Simulation summary

| Crystal | Space group | Functional | Result |
|---|---|---|---|
| TiPtSi2 | Pmn21 | PET-OMAD-S (machine-learned potential) | volume of the unit cell (8 atoms) 112.8 Å³; volume per atom 14.10 Å³ |
| Ag7Al3 | Pm | r2SCAN | unit-cell volume 166.3 Å³; number of atoms in the cell 10 |
| ZrAsTe | Immm | r2SCAN+rVV10 | conventional cell volume (12 atoms) 273.0 Å³; volume per atom 22.75 Å³ |
| Co5NiGe4 | Pm | SevenNet-l3i5 (machine-learned potential) | unit-cell volume (10 atoms) 130.3 Å³ |
| Ba2Ac3O2N2H | I4/mmm | r2SCAN+rVV10 | unit cell volume 415.2 Å³; number of atoms in the cell 20 |
| BaSr2Pd2 | Cmc21 | PBEsol | unit cell volume (Z = 4) 654.7 Å³ |
| V3Co20B6 | Fm-3m | r2SCAN | cell volume (116 atoms) 1117 Å³ |
| MgPtCuGa | F-43m | BLYP | unit cell volume (16 atoms) 251.2 Å³ |
| C4H20B4Cl2N2O6 | P-1 | PET-OMat-S+D3(BJ) (machine-learned potential) | unit cell volume (38 atoms) 361.9 Å³ |
| KMgPCl6 | P312 | PBEsol+D3 | unit-cell volume (Z = 1) 230.0 Å³ |
| strontium disilicide (SrSi2) | P63/mmc | r2SCAN | volume of the conventional unit cell (6 atoms) 138.8 Å³ |
| NbFe3 | Fm-3m | SevenNet-l3i5 (machine-learned potential) | unit-cell volume (Z = 4) 207.0 Å³; volume per atom 12.94 Å³ |
| PbCdSe2 | R-3m | PBEsol | volume of the unit cell (hexagonal axes, 12 atoms) 303.0 Å³ |
| La4AsTe3 | P63/mmc | r2SCAN | conventional cell volume (16 atoms) 531.7 Å³ |
| Hg3PbS4 | Pm-3m | PET-OMat-S (machine-learned potential) | cell volume V 183.2 Å³; number of atoms in the cell 8 |
| SrCa3S4 | Pm-3m | r2SCAN+rVV10 | unit cell volume 192.3 Å³; number of formula units Z 1; volume per atom 24.04 Å³ |
| HfPd6In | P4/mmm | PBEsol | unit-cell volume 124.5 Å³; number of formula units Z 1 |
| Co2Ni6Cu3 | R-3m | r2SCAN | cell volume (hexagonal axes, 33 atoms) 354.8 Å³; volume per atom 10.75 Å³ |
| CrCuAl | P4/nmm | r2SCAN | unit cell volume 73.72 Å³; number of formula units Z 2; volume per atom 12.29 Å³ |
| Ag2CuSn | Pmn21 | PET-MAD-S 1.6 (machine-learned potential) | volume of the unit cell (Z = 2) 138.0 Å³ |
| BiSe2S3F | P1 | LDA | unit cell volume 154.0 Å³; number of formula units Z 1; volume per atom 21.99 Å³ |
| Cu2TiF8 | C2/m | r2SCAN+U | cell volume 260.5 Å³; number of formula units Z 2; volume per atom 11.84 Å³ |
| TiGa | Cmcm | PBEsol | unit cell volume 124.9 Å³; number of atoms in the cell 8 |
| NiAs-type IrSb | - | r2SCAN | volume of the conventional unit cell (4 atoms) 78.13 Å³; volume per atom 19.53 Å³ |
| wurtzite beryllium sulphide | P63mc | PBEsol | conventional cell volume 56.79 Å³; number of atoms in the cell 4 |
| LaNiIn | P-62m | r2SCAN+rVV10 | cell volume V (Z = 3) 198.0 Å³ |
| TiMn2 | P63/mmc | optB88-vdW | volume of the unit cell (Z = 4) 149.9 Å³ |
| CuAu2AsSe4 | I-42m | MACE-MPA-0 (machine-learned potential) | volume of the conventional unit cell 400.8 Å³; number of atoms in the cell 16 |
| ZnAg | Fd-3m | optPBE-vdW | volume of the conventional unit cell (32 atoms) 535.3 Å³ |
| Ir7Ge2Si2 | P3m1 | PBEsol | unit cell volume 164.7 Å³; number of formula units Z 1; volume per atom 14.97 Å³ |
| Mg3ZnPb2S4Se2 | P1 | r2SCAN | volume of the unit cell (12 atoms) 316.6 Å³ |
| Ag2SiS3 | Cmc21 | HSE06 | conventional cell volume 520.2 Å³; number of atoms in the cell 24 |